{"formula": "Y₅Pd₄Zn", "sg": "No. 123", "xc": "r2SCAN", "principal EFG component V_zz at the Zn site [×10²¹ V/m²]": 1.07, "η of the EFG at Zn": 0.00, "magnitude of e²qQ/h at the Zn site [MHz]": 3.17, "highest NQR transition frequency for Zn [MHz]": 0.951}
{"formula": "Rb₂BeSnTe₄", "sg": "No. 70", "xc": "r2SCAN+rVV10", "principal EFG component V_zz at the Rb site [×10²¹ V/m²]": 2.59, "η of the EFG at Rb": 0.62, "magnitude of e²qQ/h at the Rb site [MHz]": 8.37, "highest NQR transition frequency for Rb [MHz]": 4.45, "principal EFG component V_zz at the Be site [×10²¹ V/m²]": -0.076, "η of the EFG at Be": 0.74}
{"formula": "MnF4", "sg": "P21/c", "xc": "r2SCAN+U+rVV10", "principal EFG component V_zz at the Mn site [×10²¹ V/m²]": 3.75, "η of the EFG at Mn": 0.41, "magnitude of e²qQ/h at the Mn site [MHz]": 29.9, "highest NQR transition frequency for Mn [MHz]": 8.70}
{"formula": "Cs3As2S4", "sg": "C2/c", "xc": "r2SCAN+rVV10", "principal EFG component V_zz at the As site [×10²¹ V/m²]": -12.9, "η of the EFG at As": 0.10, "magnitude of e²qQ/h at the As site [MHz]": 97.3, "highest NQR transition frequency for As [MHz]": 48.8}